{"formula": "Cu3Ni3Sn2", "sg": "Pm", "case": "+1.2% biaxial strain in the (010) plane", "xc": "PBEsol+DMFT", "Sommerfeld coefficient [mJ/(mol K²)]": 11.624}
{"formula": "CaIrZnGa", "sg": "C2/m", "xc": "DFT-r2SCAN", "formation energy relative to the convex hull [meV atom⁻¹]": 37, "cohesion energy [eV/atom]": 3.92, "DOS at the Fermi level [per eV per atom]": 0.37, "bare Sommerfeld coefficient [mJ/(mol K²)]": 3.48, "mass per unit volume [g/cm³]": 8.07, "formation energy with SOC [eV/atom]": -0.529}
{"formula": "Ag2 Cs2 F7 K1", "sg": "#139", "xc": "DFT-r2SCAN", "formation energy relative to the convex hull [meV atom⁻¹]": 26, "cohesion energy [eV/atom]": 3.38, "DOS at the Fermi level [per eV per atom]": 0.21, "bare Sommerfeld coefficient [mJ/(mol K²)]": 6.1, "mass per unit volume [g/cm³]": 4.88}
{"formula": "C3 P1 Zr4", "sg": "#221", "xc": "DFT-PBEsol", "mean linear expansion coefficient α at 300 K [ppm/°C]": 7.742, "average Grüneisen parameter at 300 K": 1.979, "heat capacity at 300 K under constant pressure [J/(mol K)]": 164.80, "third-law entropy at 298.15 K [J/(mol K)]": 163.68}
{"formula": "LaPdIn4Ga2", "sg": "P4/mmm", "xc": "DFT-r2SCAN", "formation energy relative to the convex hull [meV atom⁻¹]": 0.0, "cohesion energy [eV/atom]": 3.45, "DOS at the Fermi level [per eV per atom]": 0.29, "bare Sommerfeld coefficient [mJ/(mol K²)]": 5.52, "mass per unit volume [g/cm³]": 7.69}
{"formula": "Ba2 Mo1 O6 Sm1", "sg": "#2", "xc": "r2SCAN+U", "vibrational entropy S_vib at T = 50 K [J/(mol K)]": 28, "vibrational entropy S_vib at T = 100 K [J/(mol K)]": 88, "vibrational entropy S_vib at T = 200 K [J/(mol K)]": 192, "vibrational entropy S_vib at T = 298 K [J/(mol K)]": 270, "vibrational entropy S_vib at T = 600 K [J/(mol K)]": 428, "vibrational entropy S_vib at T = 1000 K [J/(mol K)]": 552}
{"formula": "SrSi2B2O8", "sg": "Pnma", "xc": "DFT-r2SCAN", "heat capacity C_v at 50 K [J/(mol K)]": 22, "heat capacity C_v at 100 K [J/(mol K)]": 64, "heat capacity C_v at 200 K [J/(mol K)]": 133, "heat capacity C_v at 298 K [J/(mol K)]": 185, "heat capacity C_v at 600 K [J/(mol K)]": 269, "heat capacity C_v at 1000 K [J/(mol K)]": 302}
{"formula": "Pb2MgSe3", "sg": "P-3m1", "xc": "DFT-PBEsol", "third-law entropy at 298.15 K [J/(mol K)]": 271.02}